First-principles data

[MACE-MPA-0+D3(BJ) (machine-learned potential)] Zn2ScGa3O8 (#166): conventional cell volume (hexagonal axes, 42 atoms) = 462.1 Å³
[WC] MgCdZnO3 (#156): conventional cell volume (6 atoms) = 79.23 Å³
[SevenNet-0 (machine-learned potential)] ordered Zn0.5Hg0.5Se0.25S0.25Te0.5 (#25): conventional cell volume (8 atoms) = 232.9 Å³
[PET-MAD-S 1.6 (machine-learned potential)] CaY2Cu6 (#191): conventional cell volume (Z = 1) = 166.5 Å³
[PET-MAD-S 1.6 (machine-learned potential)] Mg2Pd3AuZn10 (#8): conventional cell volume = 488.7 Å³, number of formula units Z = 2
[r2SCAN+rVV10] half-Heusler ScRhTe: conventional cell volume = 245.0 Å³, number of atoms in the cell = 12, volume per atom = 20.42 Å³
[r2SCAN+D4] Cd2ZnBiSb (#160): conventional cell volume (hexagonal axes, 15 atoms) = 454.9 Å³
[DFT (PBEsol)] Al3BSb2As2 (#25): conventional cell volume (8 atoms) = 186.4 Å³
[HSE12] Pt5SiP (#123): conventional cell volume = 103.0 Å³, number of formula units Z = 1, volume per atom = 14.72 Å³
[hybrid DFT (HSE06)] PdSi (#129): conventional cell volume (4 atoms) = 56.22 Å³
[r2SCAN-L] ordered CoSn0.25Si1.75 (#215): conventional cell volume (12 atoms) = 161.7 Å³
[PET-MAD-S 1.6 (machine-learned potential)] MgSnO3 (#12): conventional cell volume = 235.6 Å³, number of formula units Z = 4
[HSE06+D3] TiPt2S6 (R-3): conventional cell volume (hexagonal axes) = 527.3 Å³, number of formula units Z = 3
[DFT (PBEsol)] Ga2AsTe (#194): conventional cell volume = 170.7 Å³, number of formula units Z = 2
[DFT (r2SCAN)] LaNi2Cu2 (#139): conventional cell volume = 158.6 Å³, number of atoms in the cell = 10
[AM05] Hf2Co2Au (#127): conventional cell volume = 152.1 Å³, number of atoms in the cell = 10